First-principles data

MgCd$_{8}$Zn$_{23}$Te$_{32}$ (No. 111) was studied in HSE06, where its calculated band gap equals 2.09 eV.
Within HSE06, RuCoPbO6 (P-31c) is found to have a calculated band gap of 0.00 eV.
CsMo$_{3}$S$_{3}$ (No. 176) was studied in SCAN+rVV10, where its calculated band gap equals 0.00 eV.
Within r²SCAN+D3(BJ), TiS$_{3}$ (No. 11) (+3% [010]/[001] shear strain) is found to have a calculated band gap of 0.51 eV. When unstrained TiS3 (P21/m) is measured, the band gap is 1.3 eV.